Calculated properties

TiZnGa₂ (P4/mmm) was studied in r2SCAN meta-GGA, where its unit cell volume (4 atoms) equals 59.36 Å³ and its volume per atom equals 14.84 Å³.

Within DFT (PBEsol), GaInAsSb (P3m1) is found to have a volume of the unit cell of 341.0 Å³, a number of atoms in the cell of 12 and a volume per atom of 28.42 Å³.

Within r2SCANh, Y₃ScP₄ (R3̄m) is found to have a unit cell volume (hexagonal axes, 24 atoms) of 524.2 Å³.

FeCl₃ (Fddd) was studied in r2SCAN+U, where its unit cell volume (Z = 16) equals 1542 Å³.

Within DFT-LDA, NbMoCr₂Al₂C₂ (P3m1) is found to have a unit cell volume of 96.46 Å³, a number of atoms in the cell of 8 and a volume per atom of 12.06 Å³.

Within revPBE, MnPtNi₆ (P4/mmm) is found to have a unit cell volume of 96.82 Å³ and a number of formula units Z of 1.

Within PBE0, Ba₈Sr₂₃TiO₃₂ (Pmmm) is found to have a volume of the unit cell of 1153 Å³ and a number of formula units Z of 1.

Within HISS, beta-ZrSi (Cmcm) is found to have a unit cell volume of 138.6 Å³ and a number of formula units Z of 4.

Within r2SCAN+rVV10, Ca₂PtSb₂ (C2/m) is found to have a cell volume V of 505.4 Å³, a number of atoms in the cell of 20 and a volume per atom of 25.27 Å³.

Within MACE-MPA-0 (machine-learned potential), CsGaH₂ (P2₁/m) is found to have a cell volume V of 187.3 Å³ and a number of formula units Z of 2.

Within HSE06 hybrid DFT, LaLu₃Co₂Sn₅ (Cm) is found to have a unit cell volume of 506.7 Å³, a number of atoms in the cell of 22 and a volume per atom of 23.03 Å³.

Within DFT-LDA, kesterite BeCu₂SnS₄ is found to have a cell volume V of 280.0 Å³, a number of atoms in the cell of 16 and a volume per atom of 17.50 Å³.

Within r2SCAN meta-GGA, AuAl7W12O48 (P1) is found to have a unit cell volume of 1051 Å³, a number of formula units Z of 1 and a volume per atom of 15.46 Å³.

BiTaO₄ (I4₁/amd) was studied in DFT (PBEsol), where its cell volume (Z = 4) equals 374.1 Å³.

Mg₆ZnO₇ (R3̄m) was studied in DFT (PBEsol), where its cell volume (hexagonal axes) equals 394.4 Å³ and its number of formula units Z equals 3.

Within rev-vdW-DF2, CdSb2S4 (R-3m) is found to have a volume of the unit cell (hexagonal axes) of 487.0 Å³ and a number of formula units Z of 3.

laffittite (AgHgAsS₃) was studied in SevenNet-l3i5 (machine-learned potential), where its unit cell volume equals 572.7 Å³ and its number of atoms in the cell equals 24.

Within DFT (PBEsol), Y₅Sc₃As₈ (R3̄m) is found to have a cell volume (hexagonal axes) of 1071 Å³ and a number of atoms in the cell of 48.

Within optB86b-vdW, Zr₂InC MAX phase is found to have a cell volume (8 atoms) of 145.6 Å³.

zinc-blende BeSe (F-43m) was studied in DFT (PBE), where its unit-cell volume (Z = 4) equals 139.4 Å³.

HfTi₂Fe₆Sn₃ (Immm) was studied in DFT (PBEsol), where its cell volume V equals 327.1 Å³, its number of formula units Z equals 2 and its volume per atom equals 13.63 Å³.

Sr2Au3Sb3O8 (R32) was studied in SevenNet-0 (machine-learned potential), where its cell volume (hexagonal axes, Z = 3) equals 772.4 Å³ and its volume per atom equals 16.09 Å³.

Rb₃CrF₆ (Fm3̄m) was studied in r2SCAN+U, where its unit cell volume (40 atoms) equals 737.2 Å³.

Within SevenNet-l3i5 (machine-learned potential), Rb3CsCl3I (Pm-3m) is found to have a unit-cell volume of 349.1 Å³, a number of formula units Z of 1 and a volume per atom of 43.64 Å³.

LiCr2F6 (P42/mnm) was studied in r2SCAN meta-GGA, where its cell volume (Z = 2) equals 202.7 Å³ and its volume per atom equals 11.26 Å³.

Within r2SCAN+D3(BJ)-ATM, AgCu₂In (P6̄m2) is found to have a unit cell volume of 69.99 Å³ and a number of atoms in the cell of 4.

Within PET-MAD-S 1.6 (machine-learned potential), Ti2Si (I4/mcm) is found to have a conventional cell volume (Z = 4) of 187.2 Å³ and a volume per atom of 15.60 Å³.

Within revTPSS, MgHfIrGa (F4̄3m) is found to have a unit-cell volume of 263.2 Å³ and a number of formula units Z of 4.

Within r2SCAN meta-GGA, PbGe (F4̄3m) is found to have a volume of the conventional unit cell (8 atoms) of 253.8 Å³.

Ca2ZnGa (Fm-3m) was studied in SCAN, where its volume of the conventional unit cell (16 atoms) equals 387.7 Å³.

BaCa3Sb2O (I4mm) was studied in rSCAN, where its volume of the unit cell equals 400.3 Å³ and its number of formula units Z equals 2.

Within r2SCAN meta-GGA, NaLiLa₄Co₂O₁₂ (P1̄) is found to have a volume of the unit cell of 235.6 Å³, a number of formula units Z of 1 and a volume per atom of 11.78 Å³.